Computed values

Sc3Ir5Si2 (P4/mbm) by r2SCAN meta-GGA => energy of formation -1.05 eV per atom